Computed values

C8H4N2O2 in P21/c / r2SCAN+rVV10 / EFG Vzz (O) 13.7 ×10²¹ V/m² / oxygen electric field gradient (EFG) asymmetry parameter 0.24 / absolute value of the nuclear quadrupole coupling constant of oxygen 8.47 MHz / position of the highest-frequency peak in the oxygen NQR spectrum 2.51 MHz / EFG Vzz (N) -7.74 ×10²¹ V/m² / nitrogen electric field gradient (EFG) asymmetry parameter 0.05
Al6Zn3La2 in P-62m / r²SCAN / unscreened free-carrier plasma energy ħω_p 3.42 eV / minimum unscreened plasma energy over polarizations 2.89 eV / lowest bulk plasmon energy 13.47 eV / solar absorptivity of the opaque material 41 % / visible transmittance T_vis at a film thickness of 10 nm 12 % / width of the hyperbolic frequency range 0.00 eV
NH4MgBr3 in P63 / r2SCAN+rVV10 / electron density-of-states effective mass 0.33 mₑ / conduction band effective density of states Nc at 300 K 4.7e+18 per cm³ / splitting between the lowest and second-lowest conduction bands 0.90 eV / effective hole mass 2.9 mₑ / valence-band density-of-states effective mass 8.1 mₑ / hole effective density of states (Nv) at 300 K 5.8e+20 per cm³
Ag2TeO5 in Cc / r²SCAN / distance to the convex hull 41 meV atom⁻¹ / crystal binding energy relative to isolated atoms 3.33 eV/atom / calculated density 6.47 g cm⁻³ / ΔHf (incl. SOC) -0.549 eV/atom